Computed values

formula & symmetry & system & functional & remark & result \\
\hline
K₂BeCl₄ & P2₁/m & - & r2SCAN+rVV10 & - & energy above hull 0.0 meV/atom; cohesive energy 3.68 eV/atom; density 2.17 g/cm³ \\
SrCuScTe3 & Cmcm & temperature: 600, bands: hse06, carriers: electrons, doping: 19 & AMSET without the carriers' screening of phonons (r2SCAN's bands fitted to HSE06's, with spin-orbit coupling) & - & Seebeck coefficient with 10¹⁹ electrons per cm³ at 600 K by AMSET -328 μV/K; peak power factor with electrons at 600 K by AMSET 5.2 μW/(cm K²); peak power factor with electrons at 600 K by AMSET along the best axis 11.1 μW/(cm K²); ratio of the best axis's peak power factor with electrons at 600 K by AMSET to the worst axis's at that doping 6.4; peak figure of merit with electrons at 600 K for an assumed lattice 0.26 \\
m-HfO₂ & - & interstitial N complexed with a F dopant on an O site & PBE0 & F_O–N_i(-2) can rearrange into a lower defect; F_O–N_i can rearrange into a lower defect; at or just beyond a band edge in HSE06 & transition level above valence band (-2/-4) 6.18 eV; transition level below conduction band (-2/-4) 0.27 eV \\
KNa₃TcO₅ & C2/m & - & r2SCAN meta-GGA & - & magnetic moment 0.00 μB per atom \\
Ca4Al2Si2O11 & C2 & holes & r2SCAN with spin–orbit coupling & - & highest power factor over relaxation time (300 K) 40 ×10¹⁰ W/(m K² s); highest power factor over relaxation time (600 K) 54 ×10¹⁰ W/(m K² s); highest power factor over relaxation time (900 K) 59 ×10¹⁰ W/(m K² s) \\
Zr₃S₂Se₄ & R3 & under an applied pressure of 1 GPa & B1WC & - & calculated smallest direct gap 1.938 eV \\
Ti₂Au₂In & P4/mbm & - & r2SCAN meta-GGA & - & interband ε2 (3 eV) 13; interband ε2 (5 eV) 8.5 \\
CoMnS4 & P21/c & - & r2SCAN meta-GGA & - & Curie temperature 391 K; mean field temperature 500 K; Curie Weiss temperature -271 K; magnon bandwidth 386 meV \\
Ge₁₋ₓSnₓ (x = 0.09375)/Si₀.₅₉₃₇₅Ge₀.₃₄₃₇₅Sn₀.₀₆₂₅ grown on Ge(001) & - & - & HSE06 with spin–orbit coupling & - & electron barrier from the first layer into the second -0.285 eV; hole barrier from the first layer into the second 0.541 eV; calculated first layer's gap 0.459 eV; calculated second layer's gap 0.714 eV \\
Nb₁₂CrMn₃ & Fm3̄ & - & r2SCAN meta-GGA & - & largest atomic moment 3.41 μB; magnetisation 0.31 T; size of the spin polarisation at Fermi level 13 %; lead of parallel spins over the best other order 63 meV per magnetic atom \\
Sc₂TiN₃ & I4/mmm & - & r2SCAN meta-GGA & - & formation energy -2.08 eV per atom \\
LaYRhCu(110) & F4̄3m & 9.9 Å thick film & HSE06 hybrid DFT & doubtful: it includes the strain energy of another functional's geometry & surface energy 0.83 J/m² \\